orthorhombic KUSe3 (Pnma, no. 62); r2SCAN+rVV10; average surface energy of the equilibrium crystal shape: 0.37 J/m²; percentage area of the main crystallographic form in the equilibrium habit: 56 %; flatness of the Wulff polyhedron: 1.24; elongation of the equilibrium crystal shape: 2.25; energy of formation for a particle 5 nanometres in size: -1.295 eV atom⁻¹
orthorhombic Al2SnS4 (Pnna, no. 52); r2SCAN+rVV10; average surface energy of the equilibrium crystal shape: 0.35 J/m²; percentage area of the main crystallographic form in the equilibrium habit: 47 %; flatness of the Wulff polyhedron: 1.19; elongation of the equilibrium crystal shape: 1.89; equilibrium crystal shape (ECS) sphericity Ψ: 0.84; energy of formation for a particle 5 nanometres in size: -0.946 eV atom⁻¹